DFT results

NbP₄Ta₃ (space group C2) by PBEsol → unit cell volume 247.7 Å³, number of formula units Z 2
rock-salt YS (space group Fm-3m) by r2SCAN → unit cell volume 168.7 Å³, number of atoms in the cell 8
GeS₃Sn (space group P2₁/c) by rVV10 → unit cell volume (Z = 4) 503.3 Å³, volume per atom 25.16 Å³
Ge₂Os (space group C2/m) by r2SCAN → unit cell volume 188.6 Å³, number of formula units Z 4
AuSbS2 (space group C2/m) by PET-MAD-S 1.6 (machine-learned potential) → unit cell volume 172.0 Å³, number of formula units Z 2
Mn₄Pt₃ (space group R3) by r²SCAN+rVV10 (remark: not the ground state) → unit cell volume (hexagonal axes, 21 atoms) 314.7 Å³, volume per atom 14.99 Å³
ThCr2Si2-type KNi₂Se₂ by r2SCAN → unit cell volume 201.7 Å³, number of formula units Z 2
InLaNi₂ (space group R-3m) by vdW-DF-C09 → unit cell volume (hexagonal axes, Z = 3) 229.9 Å³
Ag₃Cu₄Ni (space group Cm) by SevenNet-l3i5 (machine-learned potential) → unit cell volume 226.6 Å³, number of formula units Z 2, volume per atom 14.16 Å³
BaLu₂S₄ (space group Pnma) by r2SCAN → unit cell volume 689.1 Å³, number of atoms in the cell 28, volume per atom 24.61 Å³
Be₃₇P₂₆Si₅ (space group C222) by r2SCAN → unit cell volume 1865 Å³, number of formula units Z 2
HfNTa (space group Pmn2₁) by HSE12s+SOC → unit cell volume 84.37 Å³, number of formula units Z 2
CsClF2 (space group P4/mmm) by r²SCAN+rVV10 → unit cell volume (4 atoms) 98.20 Å³
Mg2SnGeP4 (space group I-4) by PBEsol → unit cell volume (16 atoms) 373.9 Å³
HfSi17N24 (space group Pm) by r2SCAN → unit cell volume 449.0 Å³, number of formula units Z 1
Zr3CoAl2C (space group Fd-3m) by r2SCAN → unit cell volume 1765 Å³, number of atoms in the cell 112, volume per atom 15.76 Å³